compound; space group; functional; remark; result
ScRh3B2; P6/mmm; PET-MAD-S 1.6 (machine-learned potential); -; "unit cell volume 75.23 Å³; number of atoms in the cell 6; volume per atom 12.54 Å³"
V4GeSn3; P-43m; r²SCAN; not the ground state; "cell volume V 232.6 Å³; number of formula units Z 1; volume per atom 29.07 Å³"